When La4O3N (Pm-3m, cubic) is calculated with r²SCAN, the nearest neighbours (La–N) is 2.59 Å and the nearest neighbours (La–O) is 2.59 Å.
When MgCa3I8 (R-3m, rhombohedral) is calculated with r2SCAN+rVV10, the nearest neighbours (Mg–I) is 2.97 Å and the nearest neighbours (Ca–I) is 3.10 Å.
We ran r²SCAN on Ni2Co15Zr2 (R-3m, rhombohedral) and found that its nearest neighbours (Co–Co) is 2.35 Å, its nearest neighbours (Ni–Ni) is 2.39 Å and its nearest neighbours (Zr–Ni) is 2.82 Å.
We ran r²SCAN on Ta2MgSr3O9 (P-3m1, trigonal) and found that its nearest neighbours (Ta–O) is 1.91 Å, its nearest neighbours (Mg–O) is 2.04 Å and its nearest neighbours (Sr–O) is 2.82 Å.
When V2Mo2C3 (C2/m) is calculated with r²SCAN, the nearest neighbours (V–C) is 2.01 Å and the nearest neighbours (Mo–C) is 2.08 Å.
When NpCl4F (I4/m, tetragonal) is calculated with r2SCAN+rVV10, the nearest neighbours (Np–F) is 2.24 Å and the nearest neighbours (Np–Cl) is 2.46 Å.
We ran r2SCAN+U on PuKBr6 (R-3, rhombohedral) and found that its nearest neighbours (Pu–Br) is 2.69 Å and its nearest neighbours (K–Br) is 3.35 Å.
When Cs2CuPu3O12 (P-1) is calculated with r2SCAN+U, the nearest neighbours (Pu–O) is 1.81 Å, the nearest neighbours (Cu–O) is 1.92 Å and the nearest neighbours (Cs–O) is 3.17 Å.
We ran r2SCAN+U+rVV10 on WTl3Br6 (P2_1/c, monoclinic) and found that its nearest neighbours (W–Br) is 2.62 Å and its nearest neighbours (Tl–Br) is 3.21 Å.
When RhBa8As3Br4 (R-3m, rhombohedral) is calculated with r2SCAN+rVV10, the nearest neighbours (Ba–Rh) is 3.12 Å, the nearest neighbours (Ba–As) is 3.21 Å and the nearest neighbours (Ba–Br) is 3.47 Å.
When TlInTiF6 (Cm) is calculated with r2SCAN+U, the nearest neighbours (Ti–F) is 1.85 Å, the nearest neighbours (In–F) is 2.50 Å and the nearest neighbours (Tl–F) is 2.81 Å.
We ran r²SCAN on SnNi (P6/mmm, hexagonal) and found that its nearest neighbours (Ni–Sn) is 2.62 Å.
We ran r2SCAN+rVV10 on Li4AgBr5 (P3m1) and found that its nearest neighbours (Li–Br) is 2.51 Å and its nearest neighbours (Ag–Br) is 2.65 Å.
We ran r²SCAN on NiPt9In2 (P4/mmm) and found that its nearest neighbours (Ni–Pt) is 2.71 Å, its nearest neighbours (Pt–Pt) is 2.71 Å and its nearest neighbours (Pt–In) is 2.81 Å.
When Au2PdBa8N (Cmmm, orthorhombic) is calculated with r²SCAN, the nearest neighbours (Ba–N) is 2.79 Å, the nearest neighbours (Ba–Pd) is 3.17 Å and the nearest neighbours (Ba–Au) is 3.26 Å.
We ran r²SCAN on Ca2Ge7O16 (P-4b2, tetragonal) and found that its nearest neighbours (Ge–O) is 1.75 Å and its nearest neighbours (Ca–O) is 2.29 Å.
We ran r²SCAN on Zn3CuSr (Cmcm, orthorhombic) and found that its nearest neighbours (Cu–Zn) is 2.48 Å and its nearest neighbours (Sr–Cu) is 3.28 Å.
When Tb2Au2In (P4/mbm) is calculated with r²SCAN, the nearest neighbours (Au–Au) is 2.88 Å, the nearest neighbours (Tb–Au) is 2.93 Å and the nearest neighbours (Au–In) is 3.12 Å.
We ran r²SCAN on Rb2PdI6O18 (R-3, rhombohedral) and found that its nearest neighbours (I–O) is 1.80 Å, its nearest neighbours (Pd–O) is 1.99 Å and its nearest neighbours (Rb–O) is 2.90 Å.
We ran r²SCAN on Zr4MoCu3 (P4/mmm) and found that its nearest neighbours (Zr–Cu) is 2.84 Å and its nearest neighbours (Zr–Mo) is 2.84 Å.
We ran r²SCAN on Zn2CuSc (Cmcm, orthorhombic) and found that its nearest neighbours (Cu–Zn) is 2.46 Å and its nearest neighbours (Sc–Cu) is 2.65 Å.
When Rh3Fe2Sr (P6/mmm, hexagonal) is calculated with r²SCAN, the nearest neighbours (Fe–Rh) is 2.51 Å and the nearest neighbours (Sr–Fe) is 3.21 Å.
When NaSr2MnH6 (Fm-3m) is calculated with r²SCAN, the nearest neighbours (Mn–H) is 1.70 Å, the nearest neighbours (Na–H) is 2.14 Å and the nearest neighbours (Sr–H) is 2.72 Å.
We ran r²SCAN on Mg3Rb2O4 (C2/c, monoclinic) and found that its nearest neighbours (Mg–O) is 1.97 Å and its nearest neighbours (Rb–O) is 2.81 Å.
We ran r²SCAN on Ni20Zr3B6 (Fm-3m, cubic) and found that its nearest neighbours (Ni–B) is 2.08 Å and its nearest neighbours (Zr–Ni) is 2.50 Å.
When Rh3Y4 (R-3m, rhombohedral) is calculated with r²SCAN, the nearest neighbours (Y–Rh) is 2.93 Å.
We ran r²SCAN on Cu10Co4MnSn5S20 (I-4) and found that its nearest neighbours (Co–S) is 2.28 Å, its nearest neighbours (Cu–S) is 2.30 Å, its nearest neighbours (Mn–S) is 2.40 Å and its nearest neighbours (Sn–S) is 2.44 Å.
We ran r²SCAN on K2PuPd3H12 (R-3m) and found that its nearest neighbours (Pd–H) is 1.66 Å, its nearest neighbours (Pu–H) is 2.30 Å and its nearest neighbours (K–H) is 2.49 Å.
When BeHBr (Cmc2_1, orthorhombic) is calculated with r2SCAN+rVV10, the nearest neighbours (Be–H) is 1.42 Å and the nearest neighbours (Be–Br) is 2.19 Å.
When Ga2ZnPt2PdZr3 (Amm2, orthorhombic) is calculated with r²SCAN, the nearest neighbours (Pd–Ga) is 2.57 Å, the nearest neighbours (Pd–Zn) is 2.62 Å, the nearest neighbours (Pt–Ga) is 2.68 Å and the nearest neighbours (Zr–Pt) is 2.80 Å.
We ran r2SCAN+U on CrInK2F6 (Pmmn, orthorhombic) and found that its nearest neighbours (Cr–F) is 1.88 Å, its nearest neighbours (In–F) is 2.37 Å and its nearest neighbours (K–F) is 2.63 Å.
When Ce3SbSe2 (P-3m1) is calculated with r2SCAN+rVV10, the nearest neighbours (Ce–Se) is 3.03 Å and the nearest neighbours (Ce–Sb) is 3.16 Å.